DFT results

Within r2SCAN meta-GGA, orthorhombic rubidium perchlorate is found to have a density ρ of 3.16 g/cc, an E_compound − E_competing phases of 26 meV/atom and a cohesive energy per atom of 2.97 eV/atom. As measured, it has a density of 3.01 g/cm³.
Within DFT (PBE), iron(III) tantalate (FeTaO4) [P2/c] is found to have a density ρ of 7.45 g/cc, an E_compound − E_competing phases of 44 meV/atom and a cohesive energy per atom of 6.40 eV/atom.